Simulation summary

Q: What does r²SCAN give for orthorhombic Hf₄LiCu (Cmmm)?
A: The DOS within ~0.2 eV of E_F is 0.554 states/eV per atom.

Q: What does r2SCAN+rVV10 give for rhombohedral CaRuPb₂O₆ (R3̄) (uniaxial strain ∥ [11̄00]: +1.5%)?
A: The DOS within ~0.2 eV of E_F is 0.205 states/eV per atom, the near-E_F spin polarization is 97.85 % and the maximum local spin moment is 1.335 μB.

Task: estimate the HSE06 result for SrCoF6 (R-3m) (remark: doubtful: the cell isn't fully relaxed).
Answer: DOS within ~0.2 eV of E_F 0.311 states/eV per atom, near-E_F spin polarization 100 % and maximum local spin moment 2.764 μB

Task: estimate the PBEsol result for orthorhombic La₂Au₂AlInGa₄ (Pmm2).
Answer: DOS within ~0.2 eV of E_F 0.275 states/eV per atom, isotropic shear modulus μ (Hill approximation) 43.37 GPa, Hill Young's modulus E_H 111.8 GPa, Hill-averaged Poisson ratio 0.289, longitudinal acoustic velocity (polycrystalline average) 4.099 km/s and polycrystalline transverse sound velocity 2.232 km/s